Simulation summary

orthorhombic AgGaSeS in I2_12_12_1 | DFT (r2SCAN) | isochoric specific heat capacity (298 K) 0.323 J/g·K
orthorhombic MgAlON in Pca2_1 | DFT (r2SCAN) | isochoric specific heat capacity (298 K) 0.812 J/g·K
tetragonal ZnBeTe2 in P-4m2 | r2SCAN+rVV10 | isochoric specific heat capacity (298 K) 0.273 J/g·K
tetragonal Cs2(N3)Br in P4/mbm | r2SCAN+rVV10 | isochoric specific heat capacity (298 K) 0.315 J/g·K
trigonal K3Nb3O6(BO3)2 in P31m | DFT (r2SCAN) | isochoric specific heat capacity (298 K) 0.595 J/g·K
tetragonal Cu2ScO4 in I4_1/a | DFT (r2SCAN) | isochoric specific heat capacity (298 K) 0.561 J/g·K
alpha-Cs2CdI4 | r2SCAN+rVV10 | isochoric specific heat capacity (298 K) 0.195 J/g·K
monoclinic Nd2HgO4 in C2/m | DFT (r2SCAN) | isochoric specific heat capacity (298 K) 0.265 J/g·K
hexagonal Cs2NaFeF6 | r2SCAN+U | isochoric specific heat capacity (298 K) 0.486 J/g·K
Fe3TiO6 in P1 | r2SCAN+U | isochoric specific heat capacity (298 K) 0.617 J/g·K
monoclinic Sr2SnSbAs in P2_1/m | r2SCAN+rVV10 | isochoric specific heat capacity (298 K) 0.247 J/g·K
monoclinic LaAg2O4 in C2/c | DFT (r2SCAN) | isochoric specific heat capacity (298 K) 0.348 J/g·K
cubic Cu3MgScSe4 in P-43m | DFT (r2SCAN) | isochoric specific heat capacity (298 K) 0.367 J/g·K
orthorhombic Al5P3Se3 in Pmm2 | DFT (r2SCAN) | isochoric specific heat capacity (298 K) 0.504 J/g·K
trigonal ScAgPo2 in P-3m1 | r2SCAN+rVV10 | isochoric specific heat capacity (298 K) 0.171 J/g·K
ScVCo2Sb2 in Pmn21 | DFT (r2SCAN) | isochoric specific heat capacity (298 K) 0.300 J/g·K
orthorhombic BaV10O15 in Cmce | r2SCAN+U | isochoric specific heat capacity (298 K) 0.551 J/g·K
monoclinic Cu4CoGe2S7 in C2 | DFT (r2SCAN) | isochoric specific heat capacity (298 K) 0.460 J/g·K
Li4FeN2 in P-1 | DFT (r2SCAN) | isochoric specific heat capacity (298 K) 1.17 J/g·K
monoclinic Mn2VO3(PO4) in Cm | r2SCAN+U | isochoric specific heat capacity (298 K) 0.640 J/g·K
orthorhombic YP3O9 in C222_1 | DFT (r2SCAN) | isochoric specific heat capacity (298 K) 0.623 J/g·K
monoclinic Lu2ZnO4 in C2/m | DFT (r2SCAN) | isochoric specific heat capacity (298 K) 0.294 J/g·K
tetragonal Cs2AsOF5 in I4mm | DFT (r2SCAN) | isochoric specific heat capacity (298 K) 0.412 J/g·K
monoclinic KSmPdO3 in C2/m | DFT (r2SCAN) | isochoric specific heat capacity (298 K) 0.368 J/g·K